Calculations on InGa3PSb3 [P1, No. 1] with DFT-PBEsol (remark: doubtful: it relaxed to a cell whose proportions differ from the given one's by over 8%) yield a cell volume of 221.6 Å³, a number of formula units Z of 1 and a volume per atom of 27.70 Å³.
With DFT-PBE, we obtain for KInS2 [C2/c, No. 15] a cell volume of 1876 Å³ and a number of formula units Z of 16.
With PET-OMAD-S (machine-learned potential), we obtain for V5RhPt4 [P4/mmm, No. 123] a cell volume of 136.3 Å³ and a number of formula units Z of 1.
Calculations on ThSi2-type YSi2 [I41/amd] with DFT-HSE06 yield a cell volume (Z = 4) of 229.2 Å³.
Calculations on Cd3ZnS2Se2 [Pmm2] with Stillinger-Weber (force field) yield a cell volume of 199.4 Å³ and a number of formula units Z of 1.
With DFT-r2SCAN, we obtain for Cu2CdGeTe4 [I-42m, No. 121] a cell volume (Z = 2) of 458.2 Å³.
With DFT-r2SCAN, we obtain for In2SbBi [I-42d, No. 122] a cell volume (Z = 4) of 589.6 Å³.
With r2SCAN+D4, we obtain for Ca2SF2 [I4/mmm] a cell volume of 163.2 Å³ and a number of atoms in the cell of 10.
With DFT-r2SCAN, we obtain for nordenskiöldine (CaB2SnO6) a cell volume (hexagonal axes, Z = 3) of 332.1 Å³.
Calculations on Sc4CdZn3 [P4/mmm, No. 123] with DFT-r2SCAN yield a cell volume of 154.5 Å³ and a number of formula units Z of 1.
With TPSS, we obtain for CaZrAs2 [R-3m, No. 166] a cell volume (hexagonal axes, Z = 3) of 277.2 Å³.
With rev-vdW-DF2, we obtain for Ge2InGaTe5 [P3m1, No. 156] a cell volume (9 atoms) of 253.8 Å³.
Calculations on W2NbCrN4 [P3m1, No. 156] with DFT-r2SCAN yield a cell volume of 156.9 Å³, a number of formula units Z of 2 and a volume per atom of 9.805 Å³.
With SevenNet-0 (machine-learned potential), we obtain for IrRh2Pt [I-4m2, No. 119] a cell volume (Z = 2) of 117.4 Å³ and a volume per atom of 14.68 Å³.
With DFT-HSE06, we obtain for TaTiV3Cu [R3m, No. 160] a cell volume (hexagonal axes, 18 atoms) of 258.2 Å³.
Calculations on ScIn3S6 [P21/m, No. 11] with PET-OMat-S (machine-learned potential) yield a cell volume (20 atoms) of 430.5 Å³.